Computed values

| crystal | symmetry | case | method | remark | result |
|---|---|---|---|---|---|
| A-lanthanum sesquioxide | - | (01-11) surface, top layer O, then La, from the bulk band edges | hybrid DFT (HSE06) | - | VBM depth below vacuum 5.9 eV |
| Ga2BP3 | P3m1 | -0.75% biaxial strain in the (0001) plane | MS2 | - | mean atomic volume 17 Å^3/atom |
| Na2SiSO6 | R3, #146 | - | SevenNet-0 (machine-learned potential) | - | wavenumber of the lowest-lying optical phonon at the Brillouin zone centre (negative if imaginary) 186.5 cm⁻¹ |
| Rh4Sb3Te5 | R3, #146 | - | DFT (r2SCAN) | - | ħω_p 2.24 eV; √⟨v_F²⟩ 3.39 ×10⁵ m/s; ρ0 × λ 34.1 ×10⁻¹⁶ Ω m²; minimum unscreened plasma frequency 1.88 eV; plasma frequency along the direction where it is highest 2.39 eV; ρ × λ (best axis) 30.7 ×10⁻¹⁶ Ω m² |
| amorphous B55N45 (at.%, 3.463 g/cm3) | - | - | r2SCAN+rVV10 | a learned potential made the glass | Young's modulus E 739 GPa; average coordination number 4.07; bond length averaged over all bonds 1.549 Å; formation energy per atom -0.707 eV atom⁻¹; p 35 GPa |
| MgGa2Se4 | I-4 | - | r2SCAN+rVV10 | without LO-TO splitting | highest optical phonon frequency at Γ 291 cm⁻¹ |
| LiGaTiO4 | Imma | - | r2SCANh | - | calculated band gap Eg 2.9 eV |
| RhPt2Ge3 | R-3c, #167 | - | DFT (r2SCAN) | - | mean atomic volume 17 Å^3/atom |
| Y6C3TeS2 | C2/m | - | DFT (r2SCAN) | - | reflection dip wavelength λ_dip 400 nm; reflectivity at the bottom of the spectral dip 23 % |
| zirconium orthogermanate | I41/amd, #141 | - | DFT (PBEsol) | - | electron effective mass m* 0.58 mₑ |
| α-gallium mononitride | - | self-trapped hole polaron | DFT (r2SCAN) | no self-trapped carrier was found | self-trapping energy 0.00 eV |
| Ba3Al3P5 | R-3c | electrons | r2SCAN with spin–orbit coupling | - | thermopower at 900 K for a doping level of 1e+18 cm⁻³ -716 μV/K; thermopower at 900 K for a doping level of 1e+19 cm⁻³ -518 μV/K; thermopower at 900 K for a doping level of 1e+20 cm⁻³ -320 μV/K; thermopower at 900 K for a doping level of 1e+21 cm⁻³ -129 μV/K |
| Fe2Pd6Cu | Fmmm, #69 | - | DFT (r2SCAN) | - | formation energy per atom -0.2 eV atom⁻¹ |
| amorphous Si63Al17Ca10Ge10 oxide | - | - | r2SCAN+rVV10 | a learned potential made the glass; this method failed its lab check; its conductivities tend to be low | Allen-Feldman thermal conductivity at room temperature 0.828 W m⁻¹ K⁻¹; thermal diffusivity (300 K) 0.456 mm²/s |
| Na3Ca2PaO6 | C2/m, #12 | - | DFT (r2SCAN) | - | ⟨q_Bader⟩(Na) 0.87 e; ⟨q_Bader⟩(Ca) 1.54 e; ⟨q_Bader⟩(Pa) 2.81 e; ⟨q_Bader⟩(O) -1.41 e |
| Sc2W3O12 | Pbcn | - | DFT (r2SCAN) | - | 3d-projected electron count per Sc site in the occupied bands 1.1; DOS-weighted average of E − E_VBM over occupied Sc 3d states -2.65 eV; 5d-projected electron count per W site in the occupied bands 3.1; DOS-weighted average of E − E_VBM over occupied W 5d states -3.41 eV; 2p-projected electron count per O site in the occupied bands 4.8; DOS-weighted average of E − E_VBM over occupied O 2p states -1.87 eV |
| YI3 | R-3 | holes | HSE06 with spin–orbit coupling | - | thermopower at 900 K for a doping level of 1e+18 cm⁻³ 681 μV/K; thermopower at 900 K for a doping level of 1e+19 cm⁻³ 483 μV/K; thermopower at 900 K for a doping level of 1e+20 cm⁻³ 289 μV/K; thermopower at 900 K for a doping level of 1e+21 cm⁻³ 113 μV/K |
| Ba2YGeS5 | Cmc21, #36 | - | r2SCAN+rVV10 | - | 5p-projected electron count per Ba site in the occupied bands 6.0; band center ε_5p − EF of occupied Ba states -13.53 eV; 4d-projected electron count per Y site in the occupied bands 1.7; 4s-projected electron count per Ge site in the occupied bands 1.5; band center ε_4s − EF of occupied Ge states -9.27 eV; 4p-projected electron count per Ge site in the occupied bands 2.2 |
| C6H7NO3 | P21/m, #11 | - | r2SCAN+rVV10 shifted to the HSE06 gap | - | lowest photon energy with direct absorption coefficient α_dir ≥ 1 μm⁻¹ 4.45 eV; calculated onset energy in excess of the band gap Eg 0.22 eV; lowest photon energy with direct absorption coefficient α_dir ≥ 10 μm⁻¹ 4.94 eV; direct optical absorption coefficient α at λ = 589 nm 0.00 per μm; ideal PCE at 0.5 μm absorber thickness (direct transitions only) 0.0 % |
| Mg14ZnCrO16 | Pmmm, #47 | - | r2SCAN+U | - | electron effective mass m* 2.30 mₑ |
| RbLiI2 | Immm | - | DFT (r2SCAN) | - | electron effective mass m* 0.35 mₑ |
| LiGeBO4 | I-4, #82 | missing O atom | DD-RSH-CAM | further charges may be stable | (2+/+) double donor level above the valence band 4.56 eV; (2+/+) double donor level below the conduction band 4.71 eV; (+/0) donor level above the valence band 4.73 eV; (+/0) donor level below the conduction band 4.54 eV |
| Ba8RhAu2In | P2/m | - | DFT (r2SCAN) | - | mean atomic volume 49 Å^3/atom |
| NiInF6 | P-1, #2 | - | r2SCAN+U | - | energy above the convex hull 23 meV atom⁻¹; calculated density 4.83 g/cm³ |
| C22H30N4O6 | P-1 | - | r2SCAN+rVV10 | - | formation energy per atom -0.3 eV atom⁻¹ |
| CaNi4O8 | R-3m | - | hybrid DFT (HSE06) | - | largest sphere-integrated Ni moment magnitude 1.71 μ_B |
| Sc2NiIrGa4 | Amm2, #38 | - | DFT (r2SCAN) | - | single-crystal elastic constant C44 37.4 GPa; single-crystal elastic constant C55 73.5 GPa; single-crystal elastic constant C66 96.5 GPa |
| Ce2O2(CN2) | P63/mmc, #194 | - | DFT (r2SCAN) | - | formation energy per atom -2.3 eV atom⁻¹ |
| Mg2NiO3 | C2/m, #12 | (10-1) surface, top layer Mg2NiO3, then Mg2NiO3, from the bulk band edges | r2SCAN+U | - | VBM depth below vacuum 5.1 eV |
| AgAu2 | Immm, #71 | dilute-limit U incorporation | DFT (r2SCAN) | - | enthalpy of solution of U substituting for Ag -0.62 eV; E_sol(U_Ag) at the solubility limit 1.05 eV; volume change per U atom substituting for Ag 14.6 Å³; U_Ag–vacancy binding energy 0.39 eV |
| WP2 | Cmc21 | Ag substituting for W, 25% Ag | DFT (PBEsol) | doubtful: the average over energy may be far from the value at the Fermi level itself, and can even change the other way | mean density of states in a window of roughly ±0.4 eV centred on EF 0.288 states/eV per atom |
| FeNi6Cu | P4/mmm, #123 | - | DFT (r2SCAN) | metallic, and in good metals electrons carry most of the heat | Pugh's ductility index (B/G) 2.18; vl 6.08 km s⁻¹; shear wave velocity 3.24 km s⁻¹; mean sound speed 3.62 km s⁻¹; TD 489 K; minimum lattice thermal conductivity 1.4 W m⁻¹ K⁻¹ |